First-principles data

compound, symmetry, theory, largest Pockels coefficient [pm/V], largest n3r [pm/V], largest n3r over the permittivity along the field [pm/V]
ZnIn₂Te₂Se₂, "C2, no. 5", r2SCAN and r2SCAN+rVV10, 6.96, 166, 14.8
ErAl₃(BO₃)₄, "R32, no. 155", DFT (r2SCAN), 1.36, 7.60, 0.79
Pb2(BO3)Br, P321, DFT (r2SCAN), 3.00, 24.0, 2.21
SrBPO5, P3121, DFT (r2SCAN), 0.36, 1.60, 0.21
V₂O₅ (vanadium oxide), "Fdd2, no. 43", DFT (r2SCAN), 5.68, 28.5, 5.56
Ba₄BiSbO, "I4mm, no. 107", r2SCAN and r2SCAN+rVV10, 5.06, 115, 6.67
BaSi₄O₉, "P321, no. 150", DFT (r2SCAN), 0.90, 4.46, 0.54
ZnAlAsSe, R3m, DFT (r2SCAN), 2.24, 43.9, 4.41